DFT results

Formula & Symmetry & Functional & Result \\
\hline
tetragonal Ru2AlAs & P4/mmm & r2SCAN & energy above hull (E_hull) 123 meV per atom; cohesive energy per atom 5.17 eV/atom; DOS(EF) 0.24 per eV per atom; Sommerfeld parameter γ from the bare DOS at EF 2.28 mJ/(mol K²); volumetric mass density 9.37 g/cm³ \\
tetragonal La2TiPd3Ge4 & P-4m2 & r2SCAN & energy above hull (E_hull) 35 meV per atom; cohesive energy per atom 4.90 eV/atom; DOS(EF) 0.47 per eV per atom; Sommerfeld parameter γ from the bare DOS at EF 11.1 mJ/(mol K²); volumetric mass density 7.85 g/cm³ \\
tetragonal Mg5Pt4Ga & P4/mmm & r2SCAN & energy above hull (E_hull) 85 meV per atom; cohesive energy per atom 4.16 eV/atom; DOS(EF) 0.32 per eV per atom; Sommerfeld parameter γ from the bare DOS at EF 7.5 mJ/(mol K²); volumetric mass density 10.11 g/cm³; formation energy with SOC -0.711 eV/atom \\
tetragonal La2MgPd4Zn3 & P-4m2 & r2SCAN & energy above hull (E_hull) 42 meV per atom; cohesive energy per atom 3.71 eV/atom; DOS(EF) 0.45 per eV per atom; Sommerfeld parameter γ from the bare DOS at EF 10.5 mJ/(mol K²); volumetric mass density 7.78 g/cm³ \\
Hf2N2Te & P-3m1 & r2SCAN & energy above hull (E_hull) 13 meV per atom; cohesive energy per atom 6.54 eV/atom; DOS(EF) 0.10 per eV per atom; Sommerfeld parameter γ from the bare DOS at EF 1.15 mJ/(mol K²); volumetric mass density 10.41 g/cm³; formation energy with SOC -1.623 eV/atom \\
Na3Mn2InSe6 & C2/m & r2SCAN & energy above hull (E_hull) 17 meV per atom; cohesive energy per atom 3.26 eV/atom; DOS(EF) 0.39 per eV per atom; Sommerfeld parameter γ from the bare DOS at EF 11.0 mJ/(mol K²); volumetric mass density 4.75 g/cm³ \\
hexagonal Mg3IrIn3 & P63/mmc & r2SCAN & energy above hull (E_hull) 20 meV per atom; cohesive energy per atom 3.02 eV/atom; DOS(EF) 0.41 per eV per atom; Sommerfeld parameter γ from the bare DOS at EF 6.72 mJ/(mol K²); volumetric mass density 6.99 g/cm³; formation energy with SOC -0.241 eV/atom \\
tetragonal TiNbAl2 & I-4m2 & r2SCAN & energy above hull (E_hull) 54 meV per atom; cohesive energy per atom 4.95 eV/atom; DOS(EF) 0.66 per eV per atom; Sommerfeld parameter γ from the bare DOS at EF 6.24 mJ/(mol K²); volumetric mass density 4.91 g/cm³ \\
CaAg2Al3 & P6/mmm & r2SCAN & energy above hull (E_hull) 0.0 meV per atom; cohesive energy per atom 3.40 eV/atom; DOS(EF) 0.25 per eV per atom; Sommerfeld parameter γ from the bare DOS at EF 3.60 mJ/(mol K²); volumetric mass density 4.86 g/cm³ \\
tetragonal MgPt7In2P2 & I4/mmm & r2SCAN & energy above hull (E_hull) 73 meV per atom; cohesive energy per atom 5.01 eV/atom; DOS(EF) 0.36 per eV per atom; Sommerfeld parameter γ from the bare DOS at EF 10.2 mJ/(mol K²); volumetric mass density 12.71 g/cm³; formation energy with SOC -0.560 eV/atom \\
NiOTe & P4/nmm & r2SCAN & energy above hull (E_hull) 278 meV per atom; cohesive energy per atom 3.76 eV/atom; DOS(EF) 0.25 per eV per atom; Sommerfeld parameter γ from the bare DOS at EF 1.74 mJ/(mol K²); volumetric mass density 6.39 g/cm³; formation energy with SOC -0.500 eV/atom \\
MnV3Se6 & R3 & r2SCAN & energy above hull (E_hull) 46 meV per atom; cohesive energy per atom 4.15 eV/atom; DOS(EF) 0.17 per eV per atom; Sommerfeld parameter γ from the bare DOS at EF 3.9 mJ/(mol K²); volumetric mass density 5.55 g/cm³ \\
cubic Ca3Cu6Ga2 & Im-3m & r2SCAN & energy above hull (E_hull) 54 meV per atom; cohesive energy per atom 3.42 eV/atom; DOS(EF) 0.57 per eV per atom; Sommerfeld parameter γ from the bare DOS at EF 14.9 mJ/(mol K²); volumetric mass density 5.53 g/cm³ \\
Nd2Fe2Si2C & C2/m & r2SCAN & energy above hull (E_hull) 0.0 meV per atom; DOS(EF) 0.29 per eV per atom; Sommerfeld parameter γ from the bare DOS at EF 4.83 mJ/(mol K²); volumetric mass density 6.47 g/cm³; net magnetisation without the 4f contribution 0.00 μB per formula unit \\
SrPdSi & P21/c & r2SCAN & energy above hull (E_hull) 32 meV per atom; cohesive energy per atom 4.30 eV/atom; DOS(EF) 0.26 per eV per atom; Sommerfeld parameter γ from the bare DOS at EF 1.86 mJ/(mol K²); volumetric mass density 5.34 g/cm³ \\
orthorhombic Mn2Pd5Al & Pbam & r2SCAN & energy above hull (E_hull) 0.0 meV per atom; cohesive energy per atom 4.45 eV/atom; DOS(EF) 0.23 per eV per atom; Sommerfeld parameter γ from the bare DOS at EF 4.32 mJ/(mol K²); volumetric mass density 9.47 g/cm³ \\